Calculated properties

Calculations on InAuTi₄N₂ (P6̄m2) with r2SCAN yield an energy above hull of 18 meV/atom, a cohesive energy of 5.48 eV/atom, a states at Fermi level of 0.55 per eV per atom, an unenhanced Sommerfeld coefficient of 10.32 mJ/(mol K²), a density of 7.97 g/cm³ and a formation energy with spin-orbit coupling of -1.226 eV/atom. Calculations on PrNiZn (No. 189) with r2SCAN yield an energy above hull of 10 meV/atom, a states at Fermi level of 0.66 per eV per atom, an unenhanced Sommerfeld coefficient of 4.71 mJ/(mol K²) and a density of 7.62 g/cm³. With r2SCAN, we obtain for Sc$_2$AgZn (No. 51) an energy above hull of 2 meV/atom, a cohesive energy of 3.44 eV/atom, a states at Fermi level of 0.64 per eV per atom, an unenhanced Sommerfeld coefficient of 6.08 mJ/(mol K²) and a density of 5.69 g/cm³. Calculations on AgCu$_2$O$_4$ (No. 88) with r2SCAN yield an energy above hull of 59 meV/atom, a cohesive energy of 3.60 eV/atom, a states at Fermi level of 0.44 per eV per atom, an unenhanced Sommerfeld coefficient of 7.21 mJ/(mol K²) and a density of 6.59 g/cm³. With r2SCAN, we obtain for HfGa7 (Fm-3m) an energy above hull of 133 meV/atom, a cohesive energy of 3.35 eV/atom, a states at Fermi level of 0.38 per eV per atom, an unenhanced Sommerfeld coefficient of 7.12 mJ/(mol K²), a density of 7.96 g/cm³ and a formation energy with spin-orbit coupling of -0.072 eV/atom. Calculations on Ba$_8$SrPt$_4$ (No. 12) with r2SCAN yield an energy above hull of 27 meV/atom, a cohesive energy of 3.79 eV/atom, a states at Fermi level of 0.52 per eV per atom, an unenhanced Sommerfeld coefficient of 16.0 mJ/(mol K²), a density of 5.47 g/cm³ and a formation energy with spin-orbit coupling of -0.606 eV/atom. Calculations on Fe$_3$Ni$_3$Ir$_2$ (No. 71) with r2SCAN yield an energy above hull of 106 meV/atom, a cohesive energy of 5.33 eV/atom, a states at Fermi level of 0.92 per eV per atom, an unenhanced Sommerfeld coefficient of 17.28 mJ/(mol K²), a density of 12.47 g/cm³ and a formation energy with spin-orbit coupling of -0.063 eV/atom. With r2SCAN, we obtain for Fe$_2$IrAl (No. 216) an energy above hull of 93 meV/atom, a cohesive energy of 5.44 eV/atom, a states at Fermi level of 0.68 per eV per atom, an unenhanced Sommerfeld coefficient of 6.44 mJ/(mol K²), a density of 10.73 g/cm³ and a formation energy with spin-orbit coupling of -0.420 eV/atom.